DFT results

We ran r²SCAN on tetragonal La$_2$Pd$_3$AlSn$_4$ (space group P$\bar{4}$m2) and found that its density is 7.97 g/cm³.

We ran r²SCAN on a (100)-oriented monoclinic YAg$_3$P$_2$S$_8$ surface (space group C2/c) (top layer S, then Ag, S and S, from the bulk band edges) and found that its surface electron affinity is 3.76 eV.

We ran r²SCAN on Nb2CuGa3 (space group P63/mmc) and found that its field gradient Vzz (Nb) is -4.63 ×10²¹ V/m², its field gradient's asymmetry (Nb) is 0.00, its quadrupole coupling size (Nb) is 35.9 MHz, its highest NQR line (Nb) is 5.98 MHz, its field gradient Vzz (Cu) is 2.14 ×10²¹ V/m² and its field gradient's asymmetry (Cu) is 0.00.

We ran r2SCAN+U+rVV10 on monoclinic NaMn$_5$Br$_{12}$ (space group C2/m) and found that its largest spin moment within a sphere is 4.56 μB.

We ran r²SCAN on $\mathrm{Al_{Si}}$ (site 4 of 9) in orthorhombic Sn$_2$GeSi$_9$ (space group Pmm2) (1 out of 36) and found that its calculated widest gap near the Fermi level is 0.265 eV and its calculated gap between filled and empty levels is 0.000 eV.

We ran HSE on a $\mathrm{Si_{Al}}$-$\mathrm{V_{Al}}$ pair in alpha-Al$_2$O$_3$ (space group R$\bar{3}$c) (remark: Si_Al–v_Al(+2) can rearrange into a lower defect; the host may rearrange around Si_Al–v_Al(+2); Si_Al–v_Al can rearrange into a lower defect; the host may rearrange around v_Al(+1); v_Al can rearrange into a lower defect) and found that its binding energy (positive if they attract) (Si_Al(+1) + v_Al(+1) → Si_Al–v_Al(+2)) is 0.10 eV.

When a (101)-oriented tetragonal BaAu$_2$S$_2$ surface (space group I4$_1$/amd) (top layer half a layer of Au, then BaS, from the bulk band edges) is calculated with HSE, the surface ionization energy is 4.94 eV.

We ran r2SCAN+rVV10 on monoclinic InZr$_2$Te$_4$ (space group P2/m) and found that its formation energy is -0.86 eV per atom.

We ran HSE on orthorhombic Na$_2$Ga$_2$GeS$_6$ (space group Fdd2) and found that its electronic permittivity is 4.14, its refractive index is 2.04, its birefringence is 0.116, its reflectance below the gap is 0.116 and its electronic polarisability is 31.9 Å³ per formula unit.

When triclinic USnBr$_6$ (space group P$\bar{1}$) is calculated with r2SCAN+rVV10, the bulk over shear modulus is 2.35, the longitudinal sound speed is 1.85 km/s, the transverse sound speed is 0.97 km/s, the mean sound speed is 1.08 km/s, the Debye temperature is 97 K and the minimum lattice thermal conductivity is 0.19 W/(m K).

We ran HSE on K2BeS2 (space group Ibam) and found that its calculated least direct gap is 4.52 eV and its calculated band gap with spin-orbit coupling is 4.31 eV.

We ran r²SCAN on tetragonal BaMg$_2$NiGa (space group P4/mmm) and found that its log moment slope with log volume is 0.62 and its hydrostatic bulk modulus is 46.9 GPa.